{"formula": "RbPrCdTe3", "sg": "Cmcm, #63", "xc": "r2SCAN+rVV10", "remark": "4f moments left out", "total spin moment per formula unit [μB]": 0.00}
{"formula": "Co5Al4Ge", "sg": "P4/mmm, #123", "xc": "GGA-PBEsol", "remark": "other calculations of this phase find no net moment", "net moment per formula unit [μB]": 1.19}
{"formula": "BaCu2CrS4", "sg": "I222, #23", "xc": "r²SCAN", "net moment [μB/formula unit]": 0.00}
{"formula": "SrCuCrF6", "sg": "I4/mmm, #139", "xc": "r2SCAN+U", "total spin moment per formula unit [μB]": 3.00}
{"formula": "Tl2AuNbO4", "sg": "C2/m", "xc": "r2SCAN+rVV10", "total magnetic moment per formula unit [μB]": 0.00}
{"formula": "HfZrIrCo", "sg": "F-43m, #216", "xc": "HSE", "remark": "not the ground state", "magnetic moment [μB per formula unit]": 1.82}
{"formula": "HfZrC2", "sg": "P4/nmm", "xc": "r²SCAN", "total spin moment [μB/formula unit]": 0.00}
{"formula": "Zr5Ge3", "sg": "P63/mcm, #193", "xc": "LAK", "total spin moment per formula unit [μB]": 0.18}
{"formula": "InRe3Te4Br2", "sg": "C2/m, #12", "xc": "r2SCAN+rVV10", "net moment [μB per formula unit]": 0.00}
{"formula": "Co(OH)3", "sg": "P21, #4", "xc": "r2SCAN+U+rVV10", "total spin moment per formula unit [μB]": 0.00}
{"formula": "TlErZnS3", "sg": "Cmcm, #63", "xc": "r²SCAN", "remark": "4f moments left out", "net magnetic moment per formula unit [μB]": 0.00}
{"formula": "Cr2SeS2", "sg": "P-1, #2", "xc": "r²SCAN", "net moment [μB/formula unit]": 0.00}
{"formula": "Dy4NiZn", "sg": "F-43m, #216", "xc": "r²SCAN", "remark": "4f moments left out", "magnetic moment [μB/formula unit]": 0.00}
{"formula": "Ac6ReO12", "sg": "R-3, #148", "xc": "r²SCAN", "magnetic moment [μB per formula unit]": 1.00}
{"formula": "Gd3Re2B10", "sg": "P2/m, #10", "xc": "GGA-PBE", "net moment [μB per formula unit]": 0.00}
{"formula": "Hf4Sb2O13", "sg": "Ima2", "xc": "r2SCANh", "net moment [μB per formula unit]": 0.00}
{"formula": "Th2TiAl3", "sg": "R-3m, #166", "xc": "r²SCAN", "net magnetic moment per formula unit [μB]": 0.00}
{"formula": "Y2CoTi2N5", "sg": "Cm, #8", "xc": "r²SCAN", "magnetic moment [μB per formula unit]": 0.02}
{"formula": "CaRhH2", "sg": "P4/mmm, #123", "xc": "r²SCAN", "net moment [μB per formula unit]": 0.00}
{"formula": "CoB", "sg": "Pnma", "xc": "LAK", "remark": "in its own antiferromagnetic order", "total magnetic moment [μB/formula unit]": 0.00}
{"formula": "Li4Cu3S4", "sg": "P3m1, #156", "xc": "r²SCAN", "net moment [μB/formula unit]": 0.00}
{"formula": "CaPtGa2O5", "sg": "C2/m, #12", "xc": "r²SCAN", "total magnetic moment [μB per formula unit]": 0.00}
{"formula": "Ac2UNpN6", "sg": "Fm-3m, #225", "xc": "r²SCAN", "total spin moment per formula unit [μB]": 1.0}
{"formula": "RbNa3Th2F12", "sg": "P3", "xc": "r²SCAN", "net magnetic moment [μB/formula unit]": 0.00}